Compound, Space group, Method, Result
Ti2Co2Al, Immm, vdW-DF3-opt1, unit cell volume (10 atoms) 134.0 Å³
Sc2SbNSe3, P-3m1, r2SCAN+rVV10, conventional cell volume (Z = 2) 302.0 Å³
NbSiCSn, Cm, DFT-PBEsol, unit cell volume 384.7 Å³; number of atoms in the cell 24; volume per atom 16.03 Å³
ordered W0.75Mo0.25Si2, P2/m, PET-MAD-S 1.6 (machine-learned potential), unit cell volume 159.7 Å³; number of atoms in the cell 12
In4SeS7, Cm, rVV10, cell volume V 573.6 Å³; number of formula units Z 2
coesite (SiO2), -, DFT-PBEsol, unit cell volume (Z = 16) 555.6 Å³
Ni4PtAl5, P4/mmm, DFT (r2SCAN), cell volume V 122.8 Å³; number of atoms in the cell 10
WS3, P6/mmm, PET-OMAD-S (machine-learned potential), unit cell volume 323.9 Å³; number of atoms in the cell 12
SrCa2As2, P-3m1, DFT (r2SCAN), unit cell volume (Z = 1) 153.0 Å³
Co8H, P-3m1, DFT (r2SCAN), cell volume V (Z = 1) 87.30 Å³; volume per atom 9.700 Å³
RbTl3(TeO3)2, P6_3/m, r2SCAN+rVV10, unit cell volume 472.8 Å³; number of formula units Z 2
Zr2Cu3P4, Pm, DFT (r2SCAN), unit cell volume (Z = 1) 149.7 Å³; volume per atom 16.63 Å³
InAs3O6, P21, DFT (r2SCAN), conventional cell volume (20 atoms) 358.0 Å³; volume per atom 17.90 Å³
ThZrP2, R-3m, DFT (r2SCAN), "cell volume V (hexagonal axes, Z = 3) 260.2 Å³"
TaMoSi, Cmcm, DFT-PBEsol, conventional cell volume (12 atoms) 185.0 Å³
AgSn2, I4/mcm, DFT (LDA), unit-cell volume 268.0 Å³; number of atoms in the cell 12; volume per atom 22.34 Å³
ordered Zr0.5Ti0.5O2, P-4m2, PET-MAD-S 1.6 (machine-learned potential), unit cell volume 63.69 Å³; number of atoms in the cell 6; volume per atom 10.62 Å³
Y6Ir2Al, Immm, DFT (r2SCAN), volume of the unit cell (36 atoms) 928.4 Å³
CsSnAs, P-43m, r2SCAN+rVV10, unit-cell volume 445.3 Å³; number of formula units Z 4
Ag2VGeO5, P4/nmm, PBE+U, volume of the conventional unit cell 250.0 Å³; number of atoms in the cell 18
HfRe2, P6_3/mmc, DFT-PBE, cell volume 207.4 Å³; number of atoms in the cell 12; volume per atom 17.28 Å³
VPt, P4/mmm, MEAM (force field), cell volume V 28.05 Å³; number of atoms in the cell 2
Cu2ZnGeSeSTe2, Cm, MACE-MPA-0 (machine-learned potential), unit-cell volume 390.7 Å³; number of formula units Z 2
Mg2HfTiO6, Fm-3m, AM05, cell volume V 482.8 Å³; number of formula units Z 4